DFT results

Calculations on aluminum antimonate [Cmmm] (at 600 K) with DFT (r2SCAN) yield a κ$_L$ along a in a single 100 nm grain of 12 W/m·K, a lattice contribution to the thermal conductivity along b within one grain of size 100 nm of 8.2 W/m·K and an intragrain lattice thermal conductivity along c for a grain size of 100 nm of 18 W/m·K.
Calculations on the GaN/SiSnO$_4$ interface with r²SCAN with hybrid band edges (remark: a learned potential made the glass) yield a valence band offset (barrier for holes) of 2.041 eV.